DFT results

Compound; Space group; System; Method; Remark; Result
BaLiBi; P63/mmc; +3.6% shear strain between [0001] and [1-100]; DFT (LDA); -; hole effective mass (harmonic mean over directions) 0.123 m_e
ZnGa₂Se₄; P-42m, No. 111; -; mBJ; doubtful; hole effective mass (harmonic mean over directions) 0.518 m_e
CsKAu₂Cl₈; C2, No. 5; +4.5% shear deformation between [010] and [001]; DFT-PBEsol; doubtful; hole effective mass (harmonic mean over directions) 6.109 m_e
HgMg₃Se₃Te; P3m1, No. 156; -; TASK; -; hole effective mass (harmonic mean over directions) 0.349 m_e
C₁₄H₁₄PtO₁₆; P-1, No. 2; -; DFT-r2SCAN; doubtful; hole effective mass (harmonic mean over directions) 4.891 m_e
LiCaAs; P63/mmc; -; WC; -; hole effective mass (harmonic mean over directions) 0.200 m_e
β-cristobalite-type GeO2; I-42d; -; LAK; doubtful; hole effective mass (harmonic mean over directions) 3.066 m_e
BaAg₂SnS₂Se₂; C2, No. 5; -; LAK; -; hole effective mass (harmonic mean over directions) 0.470 m_e
C₅H₉Cl₄Hg₂NO₂; P1, No. 1; -; r²SCAN+rVV10; doubtful; hole effective mass (harmonic mean over directions) 7.886 m_e
Al₄P₂AsSb; P-4m2, No. 115; -; MGGAC; -; hole effective mass (harmonic mean over directions) 0.421 m_e
CaTl₂O₂; R-3m, No. 166; -; DFT (LDA); -; hole effective mass (harmonic mean over directions) 0.619 m_e
MgHgZnSe₃; Pmm2, No. 25; -; DFT-r2SCAN; -; hole effective mass (harmonic mean over directions) 0.320 m_e
BaCdSe₂O₆; R-3, No. 148; -; DFT-r2SCAN; -; hole effective mass (harmonic mean over directions) 2.820 m_e
PbAs2O6; P-31m; -; DFT-r2SCAN; -; hole effective mass (harmonic mean over directions) 0.609 m_e
Ga₂Al₃As₅; Cm, No. 8; -; DFT-r2SCAN; -; hole effective mass (harmonic mean over directions) 0.212 m_e
K2AuLiS2; C2/m; -; DFT-r2SCAN; -; hole effective mass (harmonic mean over directions) 1.500 m_e
CsRb₂Au₃; P4/mmm, No. 123; -; rSCAN; -; hole effective mass (harmonic mean over directions) 0.185 m_e
C₇H₈Cl₂O₄; C2, No. 5; -; r²SCAN+D3(BJ); doubtful; hole effective mass (harmonic mean over directions) 8.099 m_e
Sr₂TeCl₂; P-3m1, No. 164; constrained to the Ca₂TeCl₂ lattice; r²SCAN+D3(BJ); doubtful; hole effective mass (harmonic mean over directions) 0.724 m_e
RbKScSbTe₄; P2/m, No. 10; -; DFT-HSE06; doubtful; hole effective mass (harmonic mean over directions) 0.322 m_e
Rb₃KCu₂As₂; Pm, No. 6; constrained to the Rb₃KCu₂P₂ lattice; DFT-PBEsol; -; hole effective mass (harmonic mean over directions) 1.744 m_e
CrS₂; R3m, No. 160; isolated sheet, 3-layer stack; LAK; -; hole effective mass (harmonic mean over directions) 1.776 m_e
Ca₂TiO₄; P4₁22, No. 91; -; DFT-PBEsol; doubtful; hole effective mass (harmonic mean over directions) 2.002 m_e
LiCaSb; P4/nmm; -; DFT-r2SCAN; -; hole effective mass (harmonic mean over directions) 0.302 m_e
BaGaAlSe₄; P4/nbm, No. 125; -; DFT-r2SCAN; -; "hole effective mass (harmonic mean over directions) 0.658 m_e; maximum zone-centre vibrational frequency of the computational cell 396.9 cm^-1"
Hf₃TeSe₅; P31m, No. 157; -; r²SCAN+D3(BJ); -; hole effective mass (harmonic mean over directions) 0.262 m_e
In₂ZrBr₆; R-3, No. 148; -; rev-vdW-DF2; doubtful; hole effective mass (harmonic mean over directions) 0.763 m_e
PtS₂Cl₆; P-1, No. 2; -; TASK; doubtful; hole effective mass (harmonic mean over directions) 1.964 m_e
C6H6Se6; P21/c; -; PBEsol+D3; -; hole effective mass (harmonic mean over directions) 1.514 m_e
Ga2AlP2N; Imm2; -; DFT-PBEsol; -; hole effective mass (harmonic mean over directions) 0.445 m_e
Ag₂Al₂SeS₃; C2/m, No. 12; -; vdW-DF3-opt2; -; hole effective mass (harmonic mean over directions) 1.018 m_e
CsGeTaS₅; P-1, No. 2; biaxially strained by +3.6% in the (001) plane, cell otherwise fixed; DFT-r2SCAN; doubtful; hole effective mass (harmonic mean over directions) 2.738 m_e